rVV10 predicts that GaAgSeTe (R3m, #160) has a density of states within about 0.2 eV of the Fermi level of 0.734 states/eV per atom.